compound & symmetry & system & method & remark & result \\
\hline
(010) orthorhombic RuTi3 surface & Cmcm, No. 63 & slab thickness = 4.4 Å & HSE12s & - & density of states within about 0.2 eV of the Fermi level 0.918 states/eV per atom \\
trigonal Si7Ge9 & P3m1, No. 156 & [0001] axis strained uniaxially by +0.8% & r²SCAN+SOC & - & computed smallest direct gap 0.557 eV \\
(100) monoclinic Na3In2P3O12 surface & C2/c, No. 15 & O-terminated, with O and Na3P beneath, from the bulk band edges & r2SCAN & - & surface electron affinity 3.33 eV \\
orthorhombic FeY3O6 & Cmc2_1, No. 36 & - & r²SCAN+U & - & net moment 0.50 μB/atom \\
rhombohedral Ga3InP3Sb & R3m, No. 160 & - & HSE06 & - & volume 23.7 Å³/atom \\
ScOsGe & P-62m & - & HSE06 & - & computed band gap 0.00 eV \\
monoclinic Al7Tl3S12 & P2_1, No. 4 & - & r2SCAN & - & elastic constant (C11) 47.8 GPa; elastic constant (C12) 13.4 GPa; elastic constant (C13) 13.1 GPa; elastic constant (C22) 45.5 GPa; elastic constant (C23) 17.4 GPa; elastic constant (C33) 44.5 GPa \\
(110) arsenopyrite-type FeAsSe surface & - & slab thickness = 11.8 Å & PBEsol & - & net moment 0.06 μB/atom \\
orthorhombic Ca2Nb2O7 (calcium pyroniobate) & Cmc2_1, No. 36 & (110) facet, CaO-terminated, with O beneath, from the bulk band edges & r2SCAN & - & surface electron affinity 2.88 eV \\
tetragonal AuLaSb2 & P4/nmm, No. 129 & p-type carriers & r²SCAN + SOC & The undoped crystal's own electrons and holes change the coefficient by 10 μV/K or more up to 10²¹ per cm³ at 300 K, up to 10²¹ at 600 K and up to 10²¹ at 900 K, and the second set's often at heavier doping and lower temperature too. Those values, of which some even have their sign reversed, hang on the overlap, and on giving electrons and holes the same relaxation time. r2SCAN can close a real gap. HSE06 gives these bands no gap & Seebeck coefficient at 900 K (doping 1e+18 per cm³) -26 μV/K; Seebeck coefficient at 900 K (doping 1e+19 per cm³) -26 μV/K; Seebeck coefficient at 900 K (doping 1e+21 per cm³) -35 μV/K \\
Na2BiSbSe4 & C2 & - & r2SCAN & - & volume 27.3 Å³/atom \\
orthorhombic MgSc2N & Cmcm, No. 63 & - & r2SCAN & - & width of hyperbolic range 0.00 eV; mean interband ε2 from 800 to 2500 nm 24 \\
TlNbI3Br2Cl & P1 & - & vdW-DF-cx & - & energy of formation -0.72 eV/atom \\
trigonal MoLu2O6 & P321, No. 150 & - & r2SCAN & - & shear modulus 51 GPa; Young's modulus 135 GPa \\
Al0.125Ga0.875P/GaAs0.0625P0.9375 on GaP(001) & - & - & HSE06 + SOC & - & electron barrier from the first layer into the second 0.0537 eV; hole barrier from the first layer into the second -0.130 eV; computed first layer's gap 2.23 eV; computed second layer's gap 2.15 eV \\
triclinic BaGa2P4O14 & P-1, No. 2 & - & r2SCAN & - & field gradient Vzz (Ba) 14.3 ×10²¹ V/m²; field gradient's asymmetry (Ba) 0.65; quadrupole coupling size (Ba) 81.5 MHz; highest NQR line (Ba) 43.5 MHz; field gradient Vzz (Ga) -1.36 ×10²¹ V/m²; field gradient's asymmetry (Ga) 0.69 \\